First-principles data

Q: What does r2SCAN meta-GGA give for Hf2IrO8Ti (space group C2/m)?
A: The conventional cell volume (24 atoms) is 278.3 Å³.

Task: estimate the MACE-MPA-0 (machine-learned potential) result for Ba3Ni (space group Cmmm).
Answer: volume of the unit cell 400.7 Å³ and number of formula units Z 2

Task: estimate the rev-vdW-DF2 result for Ge6As4SbP (space group Cm).
Answer: unit-cell volume 574.3 Å³, number of formula units Z 2 and volume per atom 23.93 Å³

Q: What does SevenNet-l3i5 (machine-learned potential) give for AgGd2Zn (space group P4/mmm)?
A: The cell volume (Z = 1) is 97.30 Å³ and the volume per atom is 24.32 Å³.

Q: What does MACE-MPA-0+D3(BJ) (machine-learned potential) give for cubic HfO2?
A: The unit-cell volume is 128.6 Å³ and the number of formula units Z is 4.

Q: What does DFT (PBEsol) give for Ba4Mg2In2Si3Ge (space group Fmm2)?
A: The conventional cell volume is 1429 Å³ and the number of formula units Z is 4.

Task: estimate the rVV10 result for SSi (space group Cmc21).
Answer: unit cell volume (Z = 4) 179.4 Å³

Q: What does rVV10 give for C4H8N2O3 (space group P21)?
A: The unit-cell volume (34 atoms) is 271.7 Å³.

Q: What does r2SCAN meta-GGA give for AlCo6Ge (space group P4/mmm)?
A: The cell volume V is 90.24 Å³ and the number of formula units Z is 1.

Task: estimate the DFT (PBEsol) result for HgS4Zn3 (space group P3m1).
Answer: cell volume V 165.4 Å³, number of formula units Z 1 and volume per atom 20.67 Å³

Q: What does r2SCAN meta-GGA give for Hf2InPt2Sb (space group I-42d)?
A: The unit-cell volume is 511.9 Å³ and the number of formula units Z is 4.

Task: estimate the DFT (PBEsol) result for TiReSi (space group P-62m).
Answer: conventional cell volume 126.8 Å³ and number of formula units Z 3

Q: What does r2SCAN+rVV10 give for I6Pb5S2 (space group C2/m)?
A: The unit-cell volume is 929.2 Å³ and the number of formula units Z is 2.

Task: estimate the DFT (PBEsol) result for Ga3InSe4 (space group Pm-3m).
Answer: unit cell volume 170.4 Å³ and number of formula units Z 1

Task: estimate the PET-OMat-S (machine-learned potential) result for Pt4AuCu (space group P4/mmm).
Answer: volume of the conventional unit cell (6 atoms) 92.15 Å³ and volume per atom 15.36 Å³

Task: estimate the r2SCAN meta-GGA result for AuCl6K2Sb (space group Fm-3m).
Answer: volume of the conventional unit cell 1181 Å³ and number of formula units Z 4

Task: estimate the DFT (PBE) result for GeO3Si (space group Amm2).
Answer: cell volume (Z = 2) 121.8 Å³

Task: estimate the r2SCAN meta-GGA result for LiN4TiVZn (space group I-4).
Answer: unit cell volume 184.2 Å³, number of formula units Z 2 and volume per atom 11.51 Å³

Task: estimate the DFT-LDA result for Hg3Mg2S4Se (space group R3m).
Answer: volume of the conventional unit cell (hexagonal axes) 734.4 Å³, number of atoms in the cell 30 and volume per atom 24.48 Å³

Task: estimate the DFT-LDA result for Al3FeGaNi3 (space group P4mm).
Answer: unit cell volume (Z = 1) 90.92 Å³ and volume per atom 11.36 Å³

Q: What does DFT (PBEsol) give for Co2PtSi4Ti (space group Pm)?
A: The volume of the unit cell (Z = 1) is 107.4 Å³.

Task: estimate the RPBE result for diopside (CaMgO6Si2).
Answer: volume of the unit cell 474.4 Å³, number of atoms in the cell 40 and volume per atom 11.86 Å³

Q: What does r2SCAN meta-GGA give for CoCuS4Zn2 (space group I-42m)?
A: The unit cell volume (16 atoms) is 296.5 Å³.

Q: What does r2SCAN+rVV10 give for AgF12H12HfO4 (space group P-1)?
A: The cell volume is 291.6 Å³ and the number of formula units Z is 1.

Q: What does r2SCAN meta-GGA give for Cu3S2Se (space group I-4m2)?
A: The conventional cell volume (12 atoms) is 217.6 Å³.

Q: What does r2SCAN meta-GGA give for Ti4VIr3 (space group Pmmm)?
A: The cell volume is 117.8 Å³ and the number of atoms in the cell is 8.

Q: What does r2SCAN meta-GGA give for Al4NP2As (space group Pm)?
A: The cell volume (Z = 1) is 143.9 Å³.

Task: estimate the PET-OMAD-S (machine-learned potential) result for RhCu7 (space group P4/mmm).
Answer: unit cell volume (8 atoms) 93.09 Å³

Task: estimate the r2SCAN+D3(BJ) result for MgRh5 (space group P-62m).
Answer: unit cell volume (Z = 1) 83.15 Å³ and volume per atom 13.86 Å³

Q: What does PET-OMat-S (machine-learned potential) give for BaS (space group P63/mmc)?
A: The unit cell volume is 132.3 Å³, the number of atoms in the cell is 4 and the volume per atom is 33.08 Å³.

Task: estimate the r2SCAN meta-GGA result for Nb8PdSb4Si2 (space group I-42m).
Answer: volume of the unit cell 549.9 Å³ and number of formula units Z 2

Q: What does r2SCAN meta-GGA give for SiSn (space group Cm)?
A: The cell volume V is 322.6 Å³, the number of formula units Z is 6 and the volume per atom is 26.89 Å³.